Calculated properties

With r2SCAN meta-GGA, we obtain for Mn₄Ta₂O₉ (space group P3̄c1) a density of 6.93 g/cm^3, an energy above the convex hull of competing phases of -9 meV per atom and an atomization energy per atom of 6.14 eV atom⁻¹. Experimentally, it has a density of 6.81 g/cm³ (hexagonal, Mn4Nb2O9 type, X-ray density).